We ran r2SCAN on NiRh2In3 (P-3m1) and found that its 3d orbital population per Ni atom (occupied states) is 9.0, its occupied Ni 3d band centre relative to E$_{F}$ is -1.68 eV, its 4d orbital population per Rh atom (occupied states) is 8.5, its occupied Rh 4d band centre relative to E$_{F}$ is -2.50 eV, its 5s orbital population per In atom (occupied states) is 1.0 and its occupied In 5s band centre relative to E$_{F}$ is -6.91 eV.